Task: estimate the MACE-MPA-0 (machine-learned potential) result for SnSi2O6 in C2.
Answer: unit cell volume (18 atoms) 268.1 Å³

Q: What does PBEsol+D3(BJ)-ATM give for SrGeH6 in Fm-3m?
A: The unit cell volume is 507.0 Å³ and the number of formula units Z is 4.

Q: What does r²SCAN give for GaInScLu2N5 in Imm2?
A: The unit cell volume is 241.5 Å³ and the number of atoms in the cell is 20.

Q: What does GGA-PBEsol give for Pb4AgZn3Ba4 in Imm2?
A: The unit cell volume (24 atoms) is 767.8 Å³.

Task: estimate the DFT-LDA result for rhombohedral perovskite AlBiO3.
Answer: unit cell volume (hexagonal axes) 318.2 Å³, number of formula units Z 6 and volume per atom 10.61 Å³

Q: What does DFT-LDA give for L21 AlRu2Nb?
A: The unit cell volume is 225.4 Å³, the number of formula units Z is 4 and the volume per atom is 14.09 Å³.

Q: What does GGA-PBEsol give for caesium lithium tungstate in I-4?
A: The unit cell volume (Z = 2) is 284.8 Å³.

Q: What does GGA-PBE give for HfCu4S4 in I-42m?
A: The unit cell volume is 335.8 Å³ and the number of atoms in the cell is 18.

Q: What does r²SCAN give for Ba2MgGa3 in Imm2?
A: The unit cell volume is 363.4 Å³, the number of formula units Z is 2 and the volume per atom is 30.28 Å³.

Q: What does CHGNet 0.3.0 (machine-learned potential) give for Pb5C4Ge in P3m1 (remark: doubtful: it relaxed to a cell whose proportions differ from the given one's by over 8%)?
A: The unit cell volume (Z = 1) is 210.0 Å³.

Task: estimate the DFT-LDA result for Al2YN3 in P-3m1.
Answer: unit cell volume 60.23 Å³ and number of formula units Z 1

Q: What does HSE12s+SOC give for HfIrAuIn in F-43m?
A: The unit cell volume is 287.7 Å³ and the number of formula units Z is 4.

Task: estimate the PET-MAD-S 1.6+D3(BJ) (machine-learned potential) result for H8As2ClF in F-43m.
Answer: unit cell volume (Z = 4) 553.3 Å³

Task: estimate the SevenNet-0+D3(BJ) (machine-learned potential) result for Sr2ZnPBi in P21/m.
Answer: unit cell volume 302.9 Å³ and number of formula units Z 2

Q: What does r²SCAN give for iridium diboride in Pmmn?
A: The unit cell volume is 57.48 Å³, the number of atoms in the cell is 6 and the volume per atom is 9.580 Å³.

Q: What does WC give for ZnMg4O5 in Immm?
A: The unit cell volume is 191.5 Å³ and the number of formula units Z is 2.

Task: estimate the GGA-PBEsol result for GaAgMgSe3 in Cm.
Answer: unit cell volume 299.9 Å³ and number of formula units Z 2

Task: estimate the r²SCAN result for AlGaBaSe4 in P4/nbm.
Answer: unit cell volume (Z = 2) 410.3 Å³ and volume per atom 29.31 Å³

Q: What does rVV10 give for caesium chromate in Pnma?
A: The unit cell volume is 588.3 Å³, the number of atoms in the cell is 28 and the volume per atom is 21.01 Å³.

Q: What does PET-OMat-S (machine-learned potential) give for Cu3Se2 in P4mm?
A: The unit cell volume (Z = 1) is 85.07 Å³.

Q: What does optB86b-vdW give for ordered AuI0.5Br0.5 in R3?
A: The unit cell volume (hexagonal axes, 36 atoms) is 1219 Å³.

Task: estimate the r²SCAN+rVV10 result for TiHfAu in P-3m1.
Answer: unit cell volume (6 atoms) 107.6 Å³ and volume per atom 17.93 Å³

Task: estimate the r²SCAN result for HgBaRb2F6 in P21.
Answer: unit cell volume (Z = 2) 409.2 Å³

Q: What does rVV10 give for rhombohedral perovskite LAO?
A: The unit cell volume (hexagonal axes, Z = 6) is 339.0 Å³.